First-principles data

1. HfZrGe [I4/mmm]: r2SCAN unit cell volume 236.8 Å³, number of atoms in the cell 12
2. Sc6AsSe3 [P21/m]: r2SCAN unit cell volume (Z = 2) 430.8 Å³